DFT results

r²SCAN with HSE06 band edges run on LaAgOS [P4/nmm], Mg on La's site, in the growth that favours it most (remark: The perfect crystal gains by a distortion that a defect or a carrier set off in another calculation, so it is probably unstable at 0 K, and these numbers are for the undistorted form) finished: E_f(q = 0, E_F = E_VBM) = 2.20 eV, E_f(q = -1, E_F = E_VBM) = 2.22 eV
r²SCAN and r²SCAN+rVV10 run on tungsten sulfide WS2 [P-6m2] (remark: signs depend on the cell's orientation) finished: linear electro-optic coefficient r22 = -0.17 pm/V
DFT (PBEsol) run on zinc scandium aluminum oxide Zn4ScAlO7 [P6_3/mmc] finished: theoretical lowest direct band-gap energy E_dir = 1.812 eV
r²SCAN+rVV10 run on CsRbK4Bi2 [P-6m2] finished: mean atomic volume = 48.1 Å³ per atom